Calculated properties

- lithium orthoniobate (100) grown on zinc-blende boron nitride (100): r2SCAN+rVV10 with HSE06 band edges valence offset (film less substrate) -2.76 eV, conduction offset (film less substrate) -3.06 eV
- zinc hexafluorostannate (01-12) grown on hexagonal copper aluminum oxide (11-20): r2SCAN+rVV10 with HSE06 band edges valence offset (film less substrate) -5.27 eV, conduction offset (film less substrate) -2.45 eV
- Y2MoO6 (100) grown on copper niobium sulfide (100), lattice match 2: r2SCAN+rVV10 with HSE06 band edges valence offset (film less substrate) -1.29 eV, conduction offset (film less substrate) -0.534 eV
- P63/mmc WS2(0001) on I-42m Cu2WS4(001): r2SCAN+rVV10 with HSE06 band edges valence offset (film less substrate) 0.88 eV, conduction offset (film less substrate) 0.08 eV
- ScAlN2 (010) [wurtzite (10-10)] grown on strontium fluoride (110): r2SCAN+rVV10 with HSE06 band edges valence offset (film less substrate) 5.82 eV, conduction offset (film less substrate) 0.955 eV
- I-42d ZnSnP2(100) on F-43m GaAs(100), fit 2: r2SCAN+rVV10 (remark: not checked against measurements) valence offset (film less substrate) -0.23 eV, conduction offset (film less substrate) 0.13 eV [measured: the interface of GaAs with ZnSnP2: valence band offset 0.13 eV (GaAs's edge is the higher, staggered gaps), conduction band offset 0.03 eV (GaAs's edge is the higher, staggered gaps)]
- C2/m Zn2V2O7(111) on R-3m MgCN2(11-20), fit 2: r2SCAN+rVV10 with HSE06 band edges valence offset (film less substrate) -1.37 eV, conduction offset (film less substrate) -2.94 eV
- gallium(III) selenide (010) grown on indium tantalate (110): r2SCAN+rVV10 with HSE06 band edges valence offset (film less substrate) 2.32 eV, conduction offset (film less substrate) -0.981 eV
- cadmium diarsenide (100) grown on Ge2As2Te5 (0001): r2SCAN+rVV10 with HSE06 band edges valence offset (film less substrate) 0.21 eV, conduction offset (film less substrate) 0.67 eV
- magnesium germanium arsenide (001) grown on InGaO3 (11-20): r2SCAN+rVV10 with HSE06 band edges valence offset (film less substrate) 2.62 eV, conduction offset (film less substrate) 0.837 eV
- V2MoO8 (010) grown on molybdenum trioxide (100): r2SCAN+rVV10 with HSE06 band edges valence offset (film less substrate) 1.92 eV, conduction offset (film less substrate) 0.66 eV
- TaRuSb (110) grown on hexagonal boron nitride (0001): r2SCAN+rVV10 with HSE06 band edges valence offset (film less substrate) 2.66 eV, conduction offset (film less substrate) -1.61 eV
- Fm-3m PbSe(110) on P42/mnm TiO2(110), fit 2: r2SCAN+rVV10 with HSE06 band edges valence offset (film less substrate) 2.79 eV, conduction offset (film less substrate) -0.275 eV
- P42/mnm TiO2(100) on Pbcn AlTaO4(001), fit 2: r2SCAN+rVV10 with HSE06 band edges valence offset (film less substrate) 0.636 eV, conduction offset (film less substrate) -0.972 eV
- indium nitride (11-20) grown on chromium nitride (100): r2SCAN+rVV10 with HSE06 band edges valence offset (film less substrate) -0.478 eV, conduction offset (film less substrate) -1.41 eV
- copper zinc germanium sulfide (110) grown on potassium bromide (110), lattice match 2: r2SCAN+rVV10 with HSE06 band edges valence offset (film less substrate) 1.65 eV, conduction offset (film less substrate) -2.21 eV